DFT results

With r2SCAN, we obtain for Yb3H8 (No. 162) a distance to the convex hull of 22 meV per atom, a crystal binding energy relative to isolated atoms of 2.87 eV atom⁻¹, a N(EF) of 1.04 per eV per atom, an unenhanced Sommerfeld coefficient γ of 27.1 mJ/(mol K²), a calculated density of 8.51 g/cm^3 and a spin-orbit-corrected formation energy per atom of -0.644 eV atom⁻¹.

Calculations on BaBi2F12 (No. 2) with r²SCAN+rVV10 yield a phonon entropy Sph(50 K) of 54 J/(mol K), a phonon entropy Sph(100 K) of 148 J/(mol K), a phonon entropy Sph(200 K) of 308 J/(mol K), a phonon entropy Sph(298 K) of 428 J/(mol K), a phonon entropy Sph(600 K) of 666 J/(mol K) and a phonon entropy Sph(1000 K) of 850 J/(mol K).

With r2SCAN, we obtain for Sr2CuIn3 (No. 69) a distance to the convex hull of 78 meV per atom, a crystal binding energy relative to isolated atoms of 2.87 eV atom⁻¹, a N(EF) of 0.51 per eV per atom, an unenhanced Sommerfeld coefficient γ of 7.20 mJ/(mol K²) and a calculated density of 5.69 g/cm^3.

Calculations on Zn4Ga5Al2 (No. 71) with r2SCAN yield a distance to the convex hull of 122 meV per atom, a crystal binding energy relative to isolated atoms of 2.36 eV atom⁻¹, a N(EF) of 0.30 per eV per atom, an unenhanced Sommerfeld coefficient γ of 7.7 mJ/(mol K²) and a calculated density of 5.97 g/cm^3.

Calculations on HfNiRhIn (No. 216) with r2SCAN yield a distance to the convex hull of 51 meV per atom, a crystal binding energy relative to isolated atoms of 5.32 eV atom⁻¹, a N(EF) of 0.44 per eV per atom, an unenhanced Sommerfeld coefficient γ of 4.16 mJ/(mol K²), a calculated density of 11.76 g/cm^3 and a spin-orbit-corrected formation energy per atom of -0.608 eV atom⁻¹.

With r2SCAN, we obtain for RuO(SO4) (No. 15) a phonon entropy Sph(100 K) of 26.6 J/(mol K), a phonon entropy Sph(200 K) of 70.0 J/(mol K), a phonon entropy Sph(298 K) of 109.2 J/(mol K), a phonon entropy Sph(600 K) of 202.3 J/(mol K) and a phonon entropy Sph(1000 K) of 282.8 J/(mol K).

Calculations on MoVTe4 (P-6m2) (-3% uniaxial strain along [1-100]) with PBEsol+DMFT yield a γ of 19.134 mJ/(mol K²).

Calculations on SmBr3 (No. 63) with r²SCAN+rVV10 yield a CV,m at 50 K of 46.4 J/(mol K), a CV,m at 100 K of 78.8 J/(mol K), a CV,m at 200 K of 93.6 J/(mol K), a CV,m at 298 K of 96.8 J/(mol K), a CV,m at 600 K of 99.2 J/(mol K) and a CV,m at 1000 K of 99.6 J/(mol K).

Calculations on Sr2BiPoO6 (P21/c) with r2SCAN yield a distance to the convex hull of 22 meV per atom, a crystal binding energy relative to isolated atoms of 4.47 eV atom⁻¹, a N(EF) of 0.15 per eV per atom, an unenhanced Sommerfeld coefficient γ of 3.6 mJ/(mol K²), a calculated density of 7.29 g/cm^3 and a spin-orbit-corrected formation energy per atom of -1.843 eV atom⁻¹.

Calculations on Ni3As2 (No. 72) with r2SCAN yield a distance to the convex hull of 30 meV per atom, a crystal binding energy relative to isolated atoms of 4.20 eV atom⁻¹, a N(EF) of 0.45 per eV per atom, an unenhanced Sommerfeld coefficient γ of 5.35 mJ/(mol K²) and a calculated density of 8.20 g/cm^3. In experiments on Ni3As2 (tetragonal), the density is 7.86 g/cm³ (273 K).

With r2SCAN, we obtain for MAX-phase Zr2InN a phonon entropy Sph(50 K) of 9.6 J/(mol K), a phonon entropy Sph(100 K) of 34.4 J/(mol K), a phonon entropy Sph(200 K) of 78.8 J/(mol K), a phonon entropy Sph(298 K) of 111.6 J/(mol K), a phonon entropy Sph(600 K) of 176.4 J/(mol K) and a phonon entropy Sph(1000 K) of 226.4 J/(mol K).

With r²SCAN+rVV10, we obtain for amorphous Si39Ge25S36 (remark: a learned potential made the glass) a S_vib at T = 300 K of 3.18 k_B per atom and a zero-point vibrational energy of 49.0 meV per atom.

With r2SCAN, we obtain for Zr3InN (No. 167) a distance to the convex hull of 93 meV per atom, a crystal binding energy relative to isolated atoms of 5.82 eV atom⁻¹, a N(EF) of 0.59 per eV per atom, an unenhanced Sommerfeld coefficient γ of 6.95 mJ/(mol K²) and a calculated density of 7.29 g/cm^3.

With r²SCAN+rVV10, we obtain for Ba5GaBr5 (No. 12) a distance to the convex hull of 45 meV per atom, a crystal binding energy relative to isolated atoms of 3.76 eV atom⁻¹, a N(EF) of 0.22 per eV per atom, an unenhanced Sommerfeld coefficient γ of 5.7 mJ/(mol K²) and a calculated density of 4.25 g/cm^3.

With PBEsol+DMFT, we obtain for the (0001) surface of TaW2Mo2 (R-3m) (4.6 Å film) a γ of 24.095 mJ/(mol K²).

Calculations on La2Pd2Pt4Si (No. 139) with r2SCAN yield a distance to the convex hull of 51 meV per atom, a crystal binding energy relative to isolated atoms of 5.83 eV atom⁻¹, a N(EF) of 0.41 per eV per atom, an unenhanced Sommerfeld coefficient γ of 8.82 mJ/(mol K²), a calculated density of 12.66 g/cm^3 and a spin-orbit-corrected formation energy per atom of -0.966 eV atom⁻¹.